First-principles data

## MoYO3 (space group Pnma, no. 62), (100) face
r2SCAN+U results
surface energy: 1.65 J/m2